Computed values

We ran DFT-HSE06 on RbNaS (space group P4/nmm) and found that its calculated min. direct gap is 3.45 eV.
We ran DFT-HSE06 on Ag3Rh2IrS6 (space group C2/m) and found that its calculated min. direct gap is 2.00 eV and its calculated band gap with SOC is 1.52 eV.
We ran DFT-HSE06 on orthorhombic NaCuThSe3 (space group Cmcm) and found that its calculated min. direct gap is 2.40 eV, its calculated band gap with SOC is 2.27 eV and its calculated smallest same-k valence-to-conduction gap with SOC is 2.38 eV.
We ran DFT-HSE06 on Sr2TmSbO6 (space group P21/c) (remark: 4f levels left out) and found that its calculated min. direct gap is 5.76 eV and its calculated band gap with SOC is 5.69 eV.
When A-type Y2O3 (space group P-3m1) is calculated with DFT-HSE06, the calculated min. direct gap is 6.03 eV and the calculated band gap with SOC is 5.74 eV. In experiments on Y2O3 (cubic, Ia-3), the band gap is 5.6 eV.
We ran DFT-HSE06 on monoclinic Dy(OH)2Cl (space group P21/m) (remark: 4f levels left out) and found that its calculated min. direct gap is 6.26 eV.
When CsBaVS4 (space group Pnma) is calculated with r2SCAN+rVV10, the calculated min. direct gap is 1.70 eV.
When orthorhombic BeCN2 (space group Pnma) is calculated with DFT-HSE06, the calculated min. direct gap is 2.91 eV.
We ran DFT-HSE06 on orthorhombic BaSnIr2O6 (space group Cmcm) and found that its calculated min. direct gap is 3.16 eV, its calculated density is 7.83 g/cm^3 and its energy above the lowest-energy combination of other phases is 30 meV/atom.
When monoclinic K4Ba2SnP4 (space group Cc) is calculated with DFT-HSE06, the calculated min. direct gap is 1.49 eV, the calculated band gap with SOC is 1.48 eV and the calculated smallest same-k valence-to-conduction gap with SOC is 1.48 eV.
We ran DFT-HSE06 on monoclinic Tl2CeBiSe4 (space group P2/m) and found that its calculated min. direct gap is 1.50 eV.
When orthorhombic AgTeO2(NO3) (space group Pbcn) is calculated with DFT-r2SCAN, the calculated min. direct gap is 2.46 eV and the calculated band gap with SOC is 2.38 eV.
We ran r2SCAN0 on monoclinic CsH2PO4 (space group P21/m) and found that its calculated min. direct gap is 8.34 eV.
We ran DFT-HSE06 on tetragonal Rb3AgI2 (space group I4/mmm) and found that its calculated min. direct gap is 2.25 eV, its calculated band gap with SOC is 2.19 eV and its calculated smallest same-k valence-to-conduction gap with SOC is 2.24 eV.
When rhombohedral Li2ScInCl6 (space group R-3) is calculated with r2SCAN+rVV10, the calculated min. direct gap is 3.29 eV.
When monoclinic C9H7ClO2 (space group P21/c) is calculated with r2SCAN+rVV10, the calculated min. direct gap is 4.65 eV.
When tetragonal LiAuIn2Te4 (space group I-42m) is calculated with DFT-HSE06, the calculated min. direct gap is 1.00 eV, the calculated band gap with SOC is 0.76 eV and the calculated smallest same-k valence-to-conduction gap with SOC is 0.76 eV.
We ran DFT-HSE06 on hexagonal LiHo3GeS7 (space group P63) (remark: 4f levels left out) and found that its calculated min. direct gap is 3.05 eV.
When hexagonal Rb5CuAs2 (space group P63/mmc) is calculated with DFT-HSE06, the calculated min. direct gap is 0.90 eV and the calculated band gap with SOC is 0.69 eV.
When monoclinic MoO2ICl (space group Cc) is calculated with r2SCAN+rVV10, the calculated min. direct gap is 0.90 eV and the calculated band gap with SOC is 0.72 eV.
We ran DFT-HSE06 on orthorhombic Sr2MnCrN4 (space group Pmmn) and found that its calculated min. direct gap is 1.67 eV.
When monoclinic ZnVAs2O7 (space group P21/c) is calculated with DFT-HSE06, the calculated min. direct gap is 3.64 eV.
We ran DFT-HSE06 on trigonal Ga2HfCl6 (space group P-31m) and found that its calculated min. direct gap is 3.82 eV, its calculated band gap with SOC is 3.75 eV and its calculated smallest same-k valence-to-conduction gap with SOC is 3.75 eV.
We ran DFT-HSE06 on trigonal Na2SnAs2Se6 (space group P-3) and found that its calculated min. direct gap is 1.53 eV, its calculated band gap with SOC is 0.98 eV and its calculated smallest same-k valence-to-conduction gap with SOC is 1.45 eV.